Computed values

monoclinic GaZn4Rh in C2/c was studied in r2SCAN, where its λ at the reflectance dip equals 440 nm and its reflectivity at the bottom of the spectral dip equals 53 %. Within r2SCAN, the (012) orthorhombic MgK2SiO4 surface in Pca2_1 (another termination) (remark: perhaps lowered by a distortion) is found to have an E_surf of 0.79 J/m^2.